First-principles data

* Ba3MgRu2O9 in P63/mmc, double counting: following, bands: r2scan, kelvin: 600, wavelength: 633: r²SCAN+DMFT at 600 K with a U on the anions, paramagnetic, at long wavelengths long-wave refractive index by DMFT 2.40